Calculated properties

r2SCAN gives Tm₂Ni₂Sn (P4/mbm, No. 127) a superconducting critical temperature Tc at μ* = 0.10 without 4f magnetic moments of 0.42 K and a superconducting critical temperature Tc at μ* = 0.16 without 4f magnetic moments of 0.00 K.